Simulation summary

With r²SCAN, we obtain for InCuCo$_{2}$MnSi (Cm, monoclinic) a unit cell volume (12 atoms) of 159.6 Å³ and a volume per atom of 13.30 Å³.
With r2SCAN+rVV10, we obtain for Cd$_{5}$Te$_{4}$Se (P3m1, trigonal) a unit cell volume of 666.6 Å³, a number of atoms in the cell of 20 and a volume per atom of 33.33 Å³.
Calculations on zircon VScO$_{4}$ with r²SCAN yield a unit cell volume of 281.3 Å³ and a number of atoms in the cell of 24.
With HSE, we obtain for HgMgSi$_{2}$As$_{3}$P (P1, triclinic) a conventional cell volume of 183.5 Å³ and a number of atoms in the cell of 8.
Calculations on Ir$_{2}$Ac$_{4}$S (R-3m, rhombohedral) with r2SCAN+rVV10 yield a unit-cell volume (hexagonal axes) of 684.2 Å³ and a number of atoms in the cell of 21.
Calculations on Th$_{3}$B$_{2}$C$_{3}$ (P2/m, monoclinic) with r²SCAN yield a volume of the unit cell of 129.5 Å³ and a number of formula units Z of 1.
With GGA-PBEsol, we obtain for TiWSiGe$_{3}$ (Amm2, orthorhombic) a volume of the conventional unit cell (12 atoms) of 177.3 Å³.
With GGA-PBEsol, we obtain for Co$_{2}$LaSi$_{2}$ (Fmmm, orthorhombic) a cell volume V (20 atoms) of 311.5 Å³.
With DFT-LDA, we obtain for VMo$_{3}$Ta$_{2}$C$_{3}$ (P3m1, trigonal) a unit cell volume of 110.0 Å³, a number of formula units Z of 1 and a volume per atom of 12.22 Å³.
Calculations on ZnHg$_{3}$S$_{2}$Te$_{2}$ (Amm2, orthorhombic) with r²SCAN yield a volume of the conventional unit cell of 460.4 Å³ and a number of atoms in the cell of 16.
With optB86b-vdW, we obtain for SbSI (C2/m, monoclinic) a conventional cell volume of 386.6 Å³ and a number of atoms in the cell of 12.
With HSE, we obtain for Sn$_{2}$In$_{3}$Pd$_{4}$ (C2/m, monoclinic) a unit cell volume (18 atoms) of 357.7 Å³.
With r²SCAN, we obtain for CdK$_{2}$O$_{2}$ (I4/mmm, tetragonal) a unit-cell volume (10 atoms) of 211.9 Å³.
Calculations on AlNi$_{6}$Mn (P4/mmm, tetragonal) with SevenNet-l3i5 (machine-learned potential) yield a unit cell volume (Z = 1) of 88.18 Å³.
With PET-MAD-S 1.6 (machine-learned potential), we obtain for W$_{6}$VTi (P4/mmm, tetragonal) a cell volume (8 atoms) of 125.2 Å³.
With r²SCAN, we obtain for Nb4IrB4 (Immm) a volume of the conventional unit cell of 211.3 Å³, a number of atoms in the cell of 18 and a volume per atom of 11.74 Å³.
Calculations on Ru$_{2}$Mg$_{2}$Y (I4/mmm, tetragonal) with GGA-PBEsol yield a cell volume of 173.4 Å³, a number of atoms in the cell of 10 and a volume per atom of 17.34 Å³.
Calculations on Ta2CS (Amm2) with GGA-PBE yield a unit cell volume (24 atoms) of 351.3 Å³.
With DFT-LDA, we obtain for Al$_{6}$Ru$_{2}$Ni$_{3}$ (Immm, orthorhombic) a unit cell volume of 280.1 Å³ and a number of formula units Z of 2.
With r2SCAN+U, we obtain for MoInF$_{6}$ (R-3, rhombohedral) a volume of the conventional unit cell (hexagonal axes) of 345.8 Å³ and a number of formula units Z of 3.
Calculations on Zr$_{2}$BiO$_{2}$ (I4/mmm, tetragonal) with r²SCAN yield a unit cell volume of 162.9 Å³ and a number of atoms in the cell of 10.
With r2SCAN+rVV10, we obtain for Fe$_{4}$Br$_{2}$Cl$_{13}$ (P-1, triclinic) a unit cell volume (Z = 1) of 471.6 Å³ and a volume per atom of 24.82 Å³.
Calculations on GaZnNO (Pmc2$_{1}$, orthorhombic) with GGA-PBEsol yield a cell volume V (Z = 2) of 93.05 Å³.
With GGA-PBEsol, we obtain for K$_{2}$Te (P4/nmm, tetragonal) a volume of the conventional unit cell (6 atoms) of 243.6 Å³.